DFT results

Formula & Space group & Method & Remark & Result \\
\hline
monoclinic ZnLi2GeS2Se2 & C2 & PBEsol & - & cell volume V 334.4 Å³; number of atoms in the cell 16 \\
Li$_{3}$Ba$_{3}$Lu$_{2}$BiO$_{9}$ & #20 & r2SCAN & - & cell volume V (72 atoms) 1052 Å³; volume per atom 14.61 Å³ \\
Ca$_{2}$Th$_{2}$C$_{5}$ & #55 & r2SCAN & - & cell volume V 312.5 Å³; number of formula units Z 2 \\
ordered K$_{0.5}$Rb$_{1.5}$PtH$_{2}$ & #115 & PBEsol & - & cell volume V (10 atoms) 253.0 Å³ \\
MnVCo$_{6}$Si$_{4}$ & #12 & SevenNet-0 (machine-learned potential) & doubtful: it relaxed to a cell whose proportions differ from the given one's by over 8% & cell volume V (Z = 2) 262.8 Å³ \\
Y$_{2}$AuAg & #38 & PBEsol & - & cell volume V 186.9 Å³; number of atoms in the cell 8; volume per atom 23.36 Å³ \\
MgZr4Rh5 & P4/mmm & SevenNet-0 (machine-learned potential) & doubtful: it relaxed to a cell whose proportions differ from the given one's by over 8% & cell volume V 178.8 Å³; number of atoms in the cell 10 \\
Pb4Te3Se & Pm-3m & LAK & - & cell volume V 288.5 Å³; number of formula units Z 1 \\